First-principles data

crystal & space group & system & functional & remark & defect formation energy at mid-gap [eV] \\
\hline
ordered AgGa0.5Al0.5Se2 & I-4, #82 & point defect F(Se), in the growth that favours it most & r2SCAN+rVV10 with HSE06 band edges & - & 2.12 \\
MgCd7Te8 & F-43m & Cd on Te's site, site 16e at 0.62 0.62 0.62, in the growth that favours it most & r2SCAN+rVV10 with HSE06 band edges & - & 1.98 \\
CaBi2O4 & C2/c, #15 & point defect H(i), in the growth that favours it most & r2SCAN with HSE06 band edges & - & 0.01 \\
SrAgAsO4 & Cmcm, #63 & point defect Cr(As), in equilibrium with the phases into which the crystal would decompose & r2SCAN with HSE06 band edges & - & 0.64 \\
AgInTeSe & Cc & Sn on In's site, in the growth that favours it most & r2SCAN+rVV10 with HSE06 band edges & - & 0.41 \\
chalcopyrite CuBSe2 & I-42d & Be on B's site, in the growth that favours it most & r2SCAN with HSE06 band edges & - & -0.69 \\
PbTi3O7 & P21/m & O vacancy, site 2e at 0.83 0.25 0.94, in the growth that favours it most & r2SCAN with HSE06 band edges & further charges may be stable & 0.01 \\
ordered CuAlSe0.5S1.5 & C2, #5 & point defect V(Se), in the growth that favours it most & r2SCAN with HSE06 band edges & - & 2.47 \\
Sc2WO6 & P42/mnm, #136 & point defect O(i), in the growth that favours it most & r2SCAN with HSE06 band edges & further charges may be stable & 2.65 \\
Cu6Zn3Sn3Se4S8 & Cm, #8 & point defect V(Cu), site 4b at 0.16 0.25 0.33, in the growth that favours it most & r2SCAN with HSE06 band edges & - & 0.42 \\
wurtzite-stannite Cu2MgSiSe4 & - & point defect P(Si), in the growth that favours it most & r2SCAN with HSE06 band edges & - & 2.00 \\
CaPt3O6 & Cmmm & Ca vacancy, in the growth that favours it most & r2SCAN with HSE06 band edges & further charges may be stable & 1.53 \\
LiBO2 & I-42d, #122 & point defect V(O), in the growth that favours it most & r2SCAN with HSE06 band edges & further charges may be stable & 2.55 \\
Rb2AgNbS4 & Fddd, #70 & point defect Ag(Nb), in the growth that favours it most & r2SCAN+rVV10 with HSE06 band edges & - & 2.07 \\
H-LaBO3 & P21/m & Mg on La's site, in the growth that favours it most & r2SCAN with HSE06 band edges & further charges may be stable & 0.80 \\
monoclinic ZrO2 & P21/c, #14 & point defect V(Zr), in the growth that favours it most & r2SCAN with HSE06 band edges & further charges may be stable & 3.45 \\
laurionite-type Pb(OH)I & - & point defect Cl(O), in equilibrium with the phases into which the crystal would decompose & r2SCAN with HSE06 band edges & - & 2.35 \\
HgCd2SeS2 & Cmc21 & La on Hg's site, in the growth that favours it most & r2SCAN+rVV10 with HSE06 band edges & - & 0.76 \\
BaTe & P63/mmc & Sb on Te's site, in the growth that favours it most & r2SCAN+rVV10 with HSE06 band edges & - & 0.80 \\
B1 LaP & - & point defect P(i), in the growth that favours it most & r2SCAN+rVV10 with HSE06 band edges & further charges may be stable & 1.46 \\
ordered Sc0.25Al0.75N & Cm, #8 & point defect V(N), site 2a at 0.3 0 0.29, in the growth that favours it most & r2SCAN with HSE06 band edges & further charges may be stable & 1.46 \\
Cu2HgSiTe2Se2 & C2 & N on Te's site, in the growth that favours it most & r2SCAN+rVV10 with HSE06 band edges & - & 3.14 \\
Nb2Pd3Se8 & Pbam, #55 & point defect Pd(Nb), in the growth that favours it most & r2SCAN with HSE06 band edges & - & 1.71 \\
GaN & - & point defect Sb(Ga), in the growth that favours it most & r2SCAN with HSE06 band edges & further charges may be stable & 2.96 \\
SrLaSbTe & R3m & C on Sb's site, in the growth that favours it most & r2SCAN+rVV10 with HSE06 band edges & further charges may be stable & 1.93 \\
InBr3 & R-3, #148 & point defect Sn(In), in the growth that favours it most & r2SCAN+rVV10 with HSE06 band edges & - & 0.66 \\
α-quartz SiO2 & - & point defect F(i), in the growth that favours it most & r2SCAN with HSE06 band edges & - & 1.56 \\
BaZnSnS4 & Fdd2, #43 & point defect V(Ba), site 8a at 0 0 0.5, in the growth that favours it most & r2SCAN+rVV10 with HSE06 band edges & further charges may be stable & 1.77 \\
bixbyite La2O3 & - & point defect N(O), in the growth that favours it most & r2SCAN with HSE06 band edges & - & 1.38 \\
ordered Cd0.5Zn0.5Te & I-42d, #122 & point defect H(i), in the growth that favours it most & r2SCAN+rVV10 with HSE06 band edges & - & 2.11 \\
Bi4In2S9 & P-3c1 & S on In's site, in the growth that favours it most & r2SCAN+rVV10 with HSE06 band edges & - & 1.24 \\
Li8PbO6 & R-3, #148 & point defect Cl(O), in the growth that favours it most & r2SCAN with HSE06 band edges & further charges may be stable & 1.65 \\